First-principles data

According to r²SCAN, PtSc6O12 (R-3) has a m(Pt) of 0.58 Bohr magnetons.

At the r²SCAN level, Cu6FeGeS8 (F-43m) shows a m(Cu) of -0.16 Bohr magnetons and a m(Fe) of 3.23 Bohr magnetons.

According to r²SCAN, CePdP (P63/mmc) has a m(Ce) of 0.99 Bohr magnetons and a m(Pd) of -0.03 Bohr magnetons.

According to r²SCAN, MnAmOTe2 (C2/m) has a m(Am) of 5.71 Bohr magnetons and a m(O) of -0.07 Bohr magnetons.

At the r2SCAN+rVV10 level, C8H14Cl4CuN4S2 (P-1) shows a m(Cu) of 0.58 Bohr magnetons.

At the r2SCAN+rVV10 level, CsCuAm2Se4 (Cmcm) shows a m(Cu) of -0.17 Bohr magnetons and a m(Am) of 6.07 Bohr magnetons.

At the r²SCAN level, ZrTa2Mn3 (P4/mmm) shows a m(Zr) of -0.08 Bohr magnetons and a m(Ta) of -0.09 Bohr magnetons.

At the r²SCAN level, MnCu2Au2 (C2/m) shows a m(Mn) of 4.09 Bohr magnetons and a m(Au) of 0.05 Bohr magnetons.

At the r2SCAN+rVV10 level, C22H18CuN2O18Yb2 (P-1) shows a m(N) of -0.05 Bohr magnetons, a m(Yb) of 0.92 Bohr magnetons and a m(Cu) of -0.64 Bohr magnetons.

According to r²SCAN, Hf3Mn2Cu (P4/mmm) has a m(Mn) of 3.38 Bohr magnetons and a m(Cu) of -0.04 Bohr magnetons.

According to r2SCAN+rVV10, CsAmSe2 (R-3m) has a m(Am) of 6.02 Bohr magnetons and a m(Se) of -0.14 Bohr magnetons.

According to r2SCAN+rVV10, Cs3Ac3PuS8 (R-3m) has a m(Pu) of 4.03 Bohr magnetons.